First-principles data

Y-Mg-Al compound Y₃MgAl₈ (No. 156) by r2SCAN → N(EF) 0.55 per eV per atom
AuZr₄N₃ (gold zirconium nitride) (No. 194) by r2SCAN → N(EF) 0.38 per eV per atom
MnRh5Ir2 (I4/mmm) by r2SCAN → N(EF) 0.91 per eV per atom
Ru-Cu-Al compound Ru₃CuAl₄ (No. 47) by r2SCAN → N(EF) 0.23 per eV per atom
Y-Ni-Cu compound Y₅Ni₂Cu (No. 140) by r2SCAN → N(EF) 1.10 per eV per atom
La-Mg-Zn compound LaMg₁₁Zn (No. 12) by r2SCAN → N(EF) 0.36 per eV per atom
BiTiS₃ (bismuth titanium sulfide) (No. 62) by r2SCAN+rVV10 → N(EF) 0.21 per eV per atom
Ta₅Sb₄ (tantalum antimonide) (No. 87) by r2SCAN → N(EF) 0.39 per eV per atom
Nb₃PN (No. 63) by r2SCAN → N(EF) 0.42 per eV per atom
NiBiAs (nickel bismuth arsenide) (No. 14) by r2SCAN → N(EF) 0.43 per eV per atom
Hf2V3Ga4 (P21/c) by r2SCAN → N(EF) 0.30 per eV per atom
Mg-In-Ga compound Mg₂InGa₅ (No. 55) by r2SCAN → N(EF) 0.32 per eV per atom
Ba3Au4 (Cmcm) by r2SCAN → N(EF) 0.62 per eV per atom
Rb₂PaTe₃O₁₂ (No. 166) by r2SCAN → N(EF) 0.081 per eV per atom
Rh₂Pt₄Sb (rhodium platinum antimonide) (No. 12) by r2SCAN → N(EF) 1.03 per eV per atom
Y-Pt-Au compound YPt₂Au (No. 123) by r2SCAN → N(EF) 0.20 per eV per atom